{"formula": "CsSeO3F", "sg": "P21/c", "xc": "r2SCAN", "field gradient Vzz (Cs) [×10²¹ V/m²]": 2.21, "field gradient's asymmetry (Cs)": 0.51, "quadrupole coupling size (Cs) [MHz]": 0.184, "highest NQR line (Cs) [MHz]": 0.038, "field gradient Vzz (Se) [×10²¹ V/m²]": 20.4, "field gradient's asymmetry (Se)": 0.01}
{"formula": "lithium zinc vanadate (LiZnVO4)", "sg": "Imma", "xc": "r2SCAN", "distance to the next valence band [eV]": 0.09}
{"formula": "SrNiF6", "sg": "R-3m", "case": "Y on Sr's site, in the growth that favours it most", "xc": "r²SCAN with HSE06 band edges", "remark": "further charges may be stable", "formation energy with Fermi level at valence band top (charge +1) [eV]": -1.26, "formation energy with Fermi level at valence band top (charge 0) [eV]": 0.98}
{"formula": "amorphous Si oxynitride with 15% N", "xc": "r²SCAN+rVV10", "remark": "a learned potential made the glass", "Cahill-Pohl minimum thermal conductivity at 300 K [W/(m K)]": 1.2, "Cahill-Pohl minimum thermal conductivity at high temperature [W/(m K)]": 1.4, "longitudinal speed of sound [km/s]": 6.79, "transverse speed of sound [km/s]": 4.04}
{"formula": "Rb2H7P3O9", "sg": "P-1", "xc": "r2SCAN", "energy of formation [eV per atom]": -1.63}
{"formula": "TiAu", "sg": "P4/mmm", "xc": "r2SCAN", "states at Fermi level with spin-orbit coupling [per eV per atom]": 0.75}
{"formula": "ZnCdN4F4", "sg": "C2/m", "xc": "r²SCAN+D3(BJ)", "energy of formation [eV per atom]": -1.46}
{"formula": "Rh (111)–β-gallia-type Ga2O3 (100) interface", "xc": "r²SCAN+rVV10", "remark": "this method failed a lab check: a work of adhesion's change between two substrates", "work of separation [J/m²]": 0.990, "work of adhesion (at most twice the metal's surface energy) [J/m²]": 0.988, "contact angle [degrees]": 129}